Computed values

r2SCAN+rVV10 predicts that orthorhombic CaGa2Te4 in Cccm has a conduction-band density-of-states effective mass of 0.23 m₀, an effective DOS Nc (T = 300 K) of 2.8e+18 cm⁻³, an energy separation to the next conduction band of 1.40 eV, a hole mass of 0.51 m₀, a mdh* of 0.95 m₀ and a VB effective density of states at 300 K of 2.3e+19 cm⁻³.
r²SCAN predicts that hexagonal YFe3Co2 in P6/mmm has a Co quadrupolar coupling constant CQ (absolute value) of 94.1 MHz and a highest NQR transition frequency for Co of 20.2 MHz.
r2SCAN with HSE06 band edges gives the IrSi/ZnO(10-10) contact (remark: this method failed its lab check) a ΦBn of 0.05 eV and a ΦBp of 2.45 eV.
r2SCAN+U predicts that monoclinic Sr2PuRuO6 in P21/c has a Ru quadrupolar coupling constant CQ (absolute value) of 150 MHz and a highest NQR transition frequency for Ru of 44.7 MHz.
r²SCAN predicts that tetragonal Au5InSb in P4/mmm has an unscreened free-electron (Drude) plasma energy of 6.58 eV, a minimum unscreened ħω_p over polarizations of 6.44 eV, a plasmonic quality factor −ε1/ε2 at 633 nm of 1.5, a solar absorptance αs (opaque) of 20 %, a T_vis of a 10 nm film of 29 % and a spectral width of the indefinite-permittivity range of 0.00 eV.
GGA-PBEsol predicts that orthorhombic CaSO2 in Aea2 has a S-wave velocity of the polycrystalline material of 2.476 km/s and a Debye temperature from elastic constants of 345.7 K.
r²SCAN predicts that tetragonal Mg2Ir2Zn in P4/mbm has an absorption cross section per unit volume of a small sphere in water from 400 to 700 nm of 17 μm²/μm³ and an absorption cross section per unit volume of a small sphere in water from 700 to 1350 nm of 4.3 μm²/μm³.
r2SCAN+rVV10 predicts that Ba2Ag2SeS2 in C2/m has a ratio of bulk to shear moduli (K/G) of 2.45, a longitudinal sound velocity of 3.69 km/s, a transverse acoustic velocity of 1.90 km/s, a vm of 2.12 km/s, a θD of 208 K and a minimal lattice thermal conductivity (k_min) of 0.45 W/mK.